DFT results

With DFT (r2SCAN), we obtain for Pd2GaAl2 intermetallic (space group P-3m1) an absorptive part of the interband relative permittivity at 0.5 eV of 17, an absorptive part of the interband relative permittivity at 0.75 eV of 13, an absorptive part of the interband relative permittivity at 1 eV of 12, an absorptive part of the interband relative permittivity at 1.25 eV of 11, an absorptive part of the interband relative permittivity at 1.5 eV of 15 and an absorptive part of the interband relative permittivity at 2 eV of 16.
With DFT (r2SCAN), we obtain for C1 Ge6 Ti10 (space group P-31m) an absorptive part of the interband relative permittivity at 3 eV of 13 and an absorptive part of the interband relative permittivity at 5 eV of 12.
With r2SCAN+rVV10, we obtain for Ca2Pd2Bi3 intermetallic (space group C2/m) an absorptive part of the interband relative permittivity at 3 eV of 11 and an absorptive part of the interband relative permittivity at 5 eV of 6.7.
With DFT (r2SCAN), we obtain for CuS2 (space group Pnnm) an absorptive part of the interband relative permittivity at 3 eV of 4.0 and an absorptive part of the interband relative permittivity at 5 eV of 4.3.
With DFT (r2SCAN), we obtain for SrIr4Si2 (space group P42/mnm) an absorptive part of the interband relative permittivity at 0.5 eV of 36, an absorptive part of the interband relative permittivity at 0.75 eV of 23, an absorptive part of the interband relative permittivity at 1 eV of 24, an absorptive part of the interband relative permittivity at 1.25 eV of 24, an absorptive part of the interband relative permittivity at 1.5 eV of 21 and an absorptive part of the interband relative permittivity at 2 eV of 21.
Calculations on Ba4Mg6F19 (barium magnesium fluoride) (space group I23) with DFT (r2SCAN) yield an absorptive part of the interband relative permittivity at 0.5 eV of 3.1, an absorptive part of the interband relative permittivity at 0.75 eV of 3.4, an absorptive part of the interband relative permittivity at 1 eV of 0.71, an absorptive part of the interband relative permittivity at 1.25 eV of 0.16, an absorptive part of the interband relative permittivity at 1.5 eV of 0.79 and an absorptive part of the interband relative permittivity at 2 eV of 0.72.
Calculations on Sc4Mg5Ni2 (space group P2/m) with DFT (r2SCAN) yield an absorptive part of the interband relative permittivity at 3 eV of 9.9 and an absorptive part of the interband relative permittivity at 5 eV of 5.4.
Calculations on LaMgAl intermetallic (space group Imma) with DFT (r2SCAN) yield an absorptive part of the interband relative permittivity at 3 eV of 11 and an absorptive part of the interband relative permittivity at 5 eV of 6.9.